Computed values

Within SCAN, tetragonal CaGeO [P4/nmm] (using the CaGeN cell parameters) is found to have an electronic density of states near the Fermi level (within about 0.2 eV) of 0.248 states/eV per atom.

perovskite manganese metastannate [Pnma] was studied in r2SCAN+U, where its mean Mn Bader volume equals 10.3 Å³, its mean Sn Bader volume equals 9.7 Å³ and its mean O Bader volume equals 12.5 Å³.

Within r2SCAN+rVV10, monoclinic Hg3ZrS2Cl6 [P2_1/c] is found to have a C11 of 38.4 GPa, a C12 of 20.3 GPa, a C13 of 16.1 GPa, a C22 of 39.6 GPa, a C23 of 20.0 GPa and a C33 of 49.7 GPa.

C6H14P4O4Te2 [P-1] (+1.2% biaxial strain in the (001) plane) was studied in PET-MAD-S 1.6+D3(BJ) (machine-learned potential), where its avg. in-plane stress (+ = tension) equals 0.196 GPa.

triclinic KCoCrF6 [P-1] was studied in r2SCAN+U, where its potassium electric field gradient (Vzz) equals -0.71 ×10²¹ V/m², its ηQ(K) equals 0.25, its magnitude of the K quadrupole coupling constant equals 1.04 MHz and its highest nuclear quadrupole resonance frequency of potassium equals 0.525 MHz.

hexagonal YHg2 (0001) [P6/mmm] (terminated by a half-occupied layer of Hg over Y) was studied in r²SCAN, where its Δz of surface Hg (positive away from the slab center) equals -0.32 Å.

tetragonal MnPd3Sb [P4/mmm] was studied in r²SCAN, where its net μ_spin (SOC) equals 4.20 μB per formula unit.

Within r2SCAN+rVV10, amorphous As25Ge24Te51 (remark: a learned potential made the glass; its conductivities tend to be high) is found to have a κ_min (Cahill-Pohl, 300 K) of 0.27 W/m-K, a Cahill-Pohl minimum thermal conductivity at high temperature of 0.28 W/m-K, a longitudinal wave velocity of 2.38 km/s and a transverse speed of sound of 1.32 km/s.

Within r²SCAN, orthorhombic LaNiPtAl5 [Imm2] is found to have an absorptive part of the interband relative permittivity at 0.5 eV of 30, an absorptive part of the interband relative permittivity at 0.75 eV of 34, an absorptive part of the interband relative permittivity at 1 eV of 29, an absorptive part of the interband relative permittivity at 1.25 eV of 23, an absorptive part of the interband relative permittivity at 1.5 eV of 20 and an absorptive part of the interband relative permittivity at 2 eV of 22.

Within r²SCAN, hexagonal Dy3NiGaS7 [P6_3] is found to have a highest phonon frequency ω_max of 402 cm⁻¹, a highest LO phonon frequency at Γ of 402 cm⁻¹, an average phonon frequency ⟨ω⟩ of 198 cm⁻¹, an equivalent Debye temperature for the first phonon frequency moment of 380 K, a maximum phonon gap of 50 cm⁻¹ and a zero-point vibrational energy of 36.8 meV atom⁻¹.

monoclinic Hf2ZrC2 [C2/m] was studied in r²SCAN, where its heat of formation equals -0.9 eV atom⁻¹.

tetragonal Na2CuNbS4 [P-42m] was studied in r2SCAN+rVV10, where its average partial charge on sodium by Bader partitioning equals 0.87 e, its average partial charge on copper by Bader partitioning equals 0.49 e, its average partial charge on niobium by Bader partitioning equals 1.83 e and its average partial charge on sulfur by Bader partitioning equals -1.02 e.